Q: What does r2SCAN+U give for IrFe$_2$O$_6$ (P4$_2$/mnm)?
A: The Fe-3d N(E$_F$) per eV per Fe atom is 0.15, the Ir-5d N(E$_F$) per eV per Ir atom is 1.18 and the O-2p N(E$_F$) per eV per O atom is 0.32.